1. RuTa5 (#12), -1.5% uniaxial strain along [010]: GGA-PBEsol density of states within about 0.2 eV of the Fermi energy 0.691 states/eV per atom, energy difference ΔE with respect to the unstrained lattice 2.701 meV per atom, σ_uniaxial (tensile > 0) -3.321 GPa
2. PdAu2Zn5 (I4/mmm), at 8 GPa: optB86b-vdW density of states within about 0.2 eV of the Fermi energy 0.210 states/eV per atom
3. IrRe3 (#221), +2% biaxial strain in the (001) plane: GGA-PBEsol density of states within about 0.2 eV of the Fermi energy 0.758 states/eV per atom, mean Fermi speed 5.338 10⁵ m/s, average in-plane normal stress (+ tensile, − compressive) 10.75 GPa
4. Au3In2 (P-3m1), +1.6% biaxial strain in the (10-10) plane, other dimensions held: HSE density of states within about 0.2 eV of the Fermi energy 0.233 states/eV per atom, energy difference ΔE with respect to the unstrained lattice 6.185 meV per atom, average in-plane normal stress (+ tensile, − compressive) 2.664 GPa
5. FeCaSrN2 (#12): GGA-PBEsol (remark: not the ground state) density of states within about 0.2 eV of the Fermi energy 0.196 states/eV per atom, spin polarisation near the Fermi level 26.85 %, highest spin magnetic moment among all atomic sites 1.394 μB
6. Sc2S (#164): revTPSS density of states within about 0.2 eV of the Fermi energy 1.006 states/eV per atom, mean Fermi speed 2.130 10⁵ m/s
7. ordered Sn0.4Si0.2Ge0.4 (#160): SCAN density of states within about 0.2 eV of the Fermi energy 0.091 states/eV per atom
8. MgCa3 (#63), +1.5% uniaxial strain along [001]: GGA-PBEsol density of states within about 0.2 eV of the Fermi energy 1.291 states/eV per atom